First-principles data

Cm(HF)(BF4)2F in P2_1/m was studied in r2SCAN, where its average QTAIM charge on Cm equals 2.44 e, its mean net atomic charge of B from Bader analysis equals 2.53 e, its mean net atomic charge of H from Bader analysis equals 0.77 e and its mean net atomic charge of F from Bader analysis equals -0.83 e. Within r²SCAN+rVV10, Gd8CrTe13Cl in Cmc2_1 is found to have a mean net atomic charge of Gd from Bader analysis of 1.73 e, a mean net atomic charge of Cr from Bader analysis of 1.04 e, a mean net atomic charge of Te from Bader analysis of -1.09 e and a mean net atomic charge of Cl from Bader analysis of -0.80 e. Sc11Ir4Ga9 in Cmmm was studied in r2SCAN, where its mean net atomic charge of Sc from Bader analysis equals 1.48 e, its mean net atomic charge of Ir from Bader analysis equals -1.90 e and its mean net atomic charge of Ga from Bader analysis equals -0.96 e. Ag3GaAl2 in Pmmn was studied in r2SCAN, where its mean net atomic charge of Ag from Bader analysis equals -0.54 e, its mean net atomic charge of Ga from Bader analysis equals -0.11 e and its mean net atomic charge of Al from Bader analysis equals 0.86 e. Nb3SiB in Cmcm was studied in r2SCAN, where its mean net atomic charge of Nb from Bader analysis equals 0.98 e, its mean net atomic charge of Si from Bader analysis equals -1.33 e and its mean net atomic charge of B from Bader analysis equals -1.61 e. Sc2MgCo9 in R-3m was studied in r2SCAN, where its mean net atomic charge of Sc from Bader analysis equals 1.50 e, its mean net atomic charge of Mg from Bader analysis equals 1.60 e and its mean net atomic charge of Co from Bader analysis equals -0.51 e. lanthanum aluminum oxide (La3Al2O7) in I4/mmm was studied in r2SCAN, where its mean net atomic charge of La from Bader analysis equals 1.94 e, its mean net atomic charge of Al from Bader analysis equals 2.59 e and its mean net atomic charge of O from Bader analysis equals -1.57 e. B2 RhZn was studied in r2SCAN, where its mean net atomic charge of Rh from Bader analysis equals -0.47 e and its mean net atomic charge of Zn from Bader analysis equals 0.47 e. Mo5Ge3 in I4/mcm was studied in r2SCAN, where its mean net atomic charge of Mo from Bader analysis equals 0.37 e and its mean net atomic charge of Ge from Bader analysis equals -0.61 e. Within r2SCAN, lithium technetium oxide (Li3TcO4) in Pmmn is found to have a mean net atomic charge of Li from Bader analysis of 0.90 e, a mean net atomic charge of Tc from Bader analysis of 2.24 e and a mean net atomic charge of O from Bader analysis of -1.23 e. Within r2SCAN, BaSrRh2N2 in P-4m2 is found to have a mean net atomic charge of Ba from Bader analysis of 1.33 e, a mean net atomic charge of Sr from Bader analysis of 1.45 e, a mean net atomic charge of Rh from Bader analysis of -0.12 e and a mean net atomic charge of N from Bader analysis of -1.27 e. Within r2SCAN, V6GeAs in Pm-3 is found to have a mean net atomic charge of V from Bader analysis of 0.48 e, a mean net atomic charge of Ge from Bader analysis of -1.39 e and a mean net atomic charge of As from Bader analysis of -1.49 e. Within r²SCAN+rVV10, K2HgPt(CN)6·2H2O in P21/c is found to have a mean net atomic charge of H from Bader analysis of 0.60 e. gallium chromium oxide (GaCrO3) in C2/c was studied in r²SCAN+U, where its mean net atomic charge of Ga from Bader analysis equals 1.94 e, its mean net atomic charge of Cr from Bader analysis equals 1.90 e and its mean net atomic charge of O from Bader analysis equals -1.28 e. lanthanum silver niobium oxide (LaAgNb2O7) in I-4m2 was studied in r2SCAN, where its mean net atomic charge of Ag from Bader analysis equals 0.74 e, its mean net atomic charge of La from Bader analysis equals 2.20 e, its mean net atomic charge of Nb from Bader analysis equals 2.85 e and its mean net atomic charge of O from Bader analysis equals -1.23 e. AgBSe2 in P-1 was studied in r²SCAN+rVV10, where its mean net atomic charge of Ag from Bader analysis equals 0.31 e, its mean net atomic charge of B from Bader analysis equals 0.84 e and its mean net atomic charge of Se from Bader analysis equals -0.58 e. barium rhodium titanium oxide (Ba2RhTiO6) in Fm-3m was studied in r2SCAN, where its mean net atomic charge of Ba from Bader analysis equals 1.58 e, its mean net atomic charge of Rh from Bader analysis equals 1.61 e, its mean net atomic charge of Ti from Bader analysis equals 2.28 e and its mean net atomic charge of O from Bader analysis equals -1.18 e. Within r2SCAN, LiRhSnO4 in Imma is found to have a mean net atomic charge of Li from Bader analysis of 0.91 e, a mean net atomic charge of Rh from Bader analysis of 1.33 e, a mean net atomic charge of Sn from Bader analysis of 2.48 e and a mean net atomic charge of O from Bader analysis of -1.18 e. lanthanum holmium palladium selenide (LaHoPdSe3) in P2_1/m was studied in r2SCAN, where its mean net atomic charge of La from Bader analysis equals 1.79 e, its mean net atomic charge of Ho from Bader analysis equals 1.84 e, its mean net atomic charge of Pd from Bader analysis equals -0.27 e and its mean net atomic charge of Se from Bader analysis equals -1.12 e. Within r2SCAN, barium neodymium palladium oxide (BaNd2PdO5) in P4/mbm is found to have a mean net atomic charge of Ba from Bader analysis of 1.55 e, a mean net atomic charge of Nd from Bader analysis of 2.14 e, a mean net atomic charge of Pd from Bader analysis of 0.74 e and a mean net atomic charge of O from Bader analysis of -1.31 e. Within r2SCAN, LaAu4Cd2 in I4/mmm is found to have a mean net atomic charge of La from Bader analysis of 1.72 e, a mean net atomic charge of Au from Bader analysis of -0.66 e and a mean net atomic charge of Cd from Bader analysis of 0.47 e. CdAs2 in P21/c was studied in r²SCAN+rVV10, where its mean net atomic charge of Cd from Bader analysis equals 0.55 e and its mean net atomic charge of As from Bader analysis equals -0.27 e. Ni7AlSb2P2 in I4/mmm was studied in r2SCAN, where its mean net atomic charge of Ni from Bader analysis equals -0.29 e, its mean net atomic charge of Al from Bader analysis equals 1.99 e, its mean net atomic charge of Sb from Bader analysis equals 0.28 e and its mean net atomic charge of P from Bader analysis equals -0.25 e. Within r2SCAN, yttrium zinc telluride (Y2Zn2Te) in P-6m2 is found to have a mean net atomic charge of Y from Bader analysis of 1.69 e, a mean net atomic charge of Zn from Bader analysis of -0.97 e and a mean net atomic charge of Te from Bader analysis of -1.44 e. Within r2SCAN, the La-Y-Mg compound La2YMg3 in P4/mmm is found to have a mean net atomic charge of La from Bader analysis of 0.63 e, a mean net atomic charge of Y from Bader analysis of 0.94 e and a mean net atomic charge of Mg from Bader analysis of -0.73 e. potassium mercury iodide (K3HgI3) in R-3 was studied in r²SCAN+rVV10, where its mean net atomic charge of K from Bader analysis equals 0.83 e, its mean net atomic charge of Hg from Bader analysis equals -0.10 e and its mean net atomic charge of I from Bader analysis equals -0.80 e. Y3Pt2Zn3 in P-62m was studied in r2SCAN, where its mean net atomic charge of Y from Bader analysis equals 1.69 e, its mean net atomic charge of Pt from Bader analysis equals -1.85 e and its mean net atomic charge of Zn from Bader analysis equals -0.46 e. Within r²SCAN+rVV10, cesium potassium iron sulfide (CsKFe2S4) in C2 is found to have a mean net atomic charge of Cs from Bader analysis of 0.81 e, a mean net atomic charge of K from Bader analysis of 0.86 e, a mean net atomic charge of Fe from Bader analysis of 1.10 e and a mean net atomic charge of S from Bader analysis of -0.97 e. Within r2SCAN, SnTaV3O12 in R3c is found to have a mean net atomic charge of Sn from Bader analysis of 2.73 e, a mean net atomic charge of Ta from Bader analysis of 3.11 e, a mean net atomic charge of V from Bader analysis of 2.33 e and a mean net atomic charge of O from Bader analysis of -1.07 e. Within r²SCAN+U, Ba3Zr2MoO9 in C2/m is found to have a mean net atomic charge of Ba from Bader analysis of 1.58 e, a mean net atomic charge of Zr from Bader analysis of 2.62 e, a mean net atomic charge of Mo from Bader analysis of 2.36 e and a mean net atomic charge of O from Bader analysis of -1.37 e. Ge2As2Se5 in P-3m1 was studied in r²SCAN+rVV10, where its mean net atomic charge of Ge from Bader analysis equals 0.72 e, its mean net atomic charge of As from Bader analysis equals 0.60 e and its mean net atomic charge of Se from Bader analysis equals -0.53 e. Within r²SCAN+U+rVV10, CrI2Cl in C2/m is found to have a mean net atomic charge of Cr from Bader analysis of 1.38 e, a mean net atomic charge of I from Bader analysis of -0.38 e and a mean net atomic charge of Cl from Bader analysis of -0.62 e.